First-principles data

Mo₅Ti (#65) / PBEsol+DMFT / γ 6.864 mJ/(mol K²)
Zn₃Pt (#59) / r2SCAN / E_above_hull 16 meV atom⁻¹ / atomisation energy per atom 2.95 eV atom⁻¹ / density of states at the Fermi energy 0.27 per eV per atom / Sommerfeld parameter γ from the bare DOS at EF 2.52 mJ/(mol K²) / theoretical density 11.58 g/cm3 / formation enthalpy with spin-orbit coupling -0.409 eV atom⁻¹
NiSc (#221) / r2SCAN, harmonic, at constant volume / CV(298 K) from r2SCAN harmonic phonons 47.2 J/(mol K)
Rh₂La₂B₂CN (#99), (1+1) SL / PBEsol+DMFT / γ 4.760 mJ/(mol K²)
PtNb2S6 (P-1), Cm order / PBEsol+DMFT / γ 11.745 mJ/(mol K²)
Mg3CdAs8 (C222) / r2SCAN / coefficient of linear expansion at room temperature averaged over the three principal axes 7.276 ppm/K / average Grüneisen parameter at room temperature 0.591 / constant-pressure heat capacity at room temperature 281.3 J/(mol K) / S_298.15 410.4 J/(mol K)
melt-quenched amorphous 34.2In₂O₃-34.9GeO₂-30.9SiO₂ (mol%) / r2SCAN+rVV10 (remark: a learned potential made the glass) / vibrational entropy at room temperature 2.35 k_B per atom / E_ZPE 76.6 meV atom⁻¹
AlHf₂B₆, thin (101̄0)-oriented layer, ~9 Å thick ({11-20} of the parent hexagonal lattice), outermost Hf replaced by Nb / PBEsol+DMFT / γ 7.299 mJ/(mol K²)